Tm2Te5O13 (P-1) / r2SCAN+rVV10 / mean net atomic charge of Tm from Bader analysis 2.28 e / mean net atomic charge of Te from Bader analysis 2.41 e / mean net atomic charge of O from Bader analysis -1.28 e
cubic S₄TaTl₃ (I4̄3m), on the r2SCAN+rVV10 structure / B3LYP / calculated band-gap energy 3.6 eV [experiment: band gap 2.6 eV]
trigonal KO₂Rh (P3̄m1) / r2SCAN+D3(BJ)-ATM (remark: without LO-TO splitting) / highest phonon wavenumber at q = 0 (without LO–TO splitting) 513 cm⁻¹
CsCdCo2Cl8 (P-1) / hybrid DFT (HSE06) / calculated minimum direct band gap 0.26 eV